Calculated properties

When manganese aluminum (MnAl) (space group Pm-3m) (+2.4% (001) biaxial strain) is calculated with DFT (r2SCAN) (remark: doubtful), the strain energy per atom is 4.866 meV atom⁻¹ and the mean in-plane stress σ_∥ (positive = tensile) is 2.165 GPa.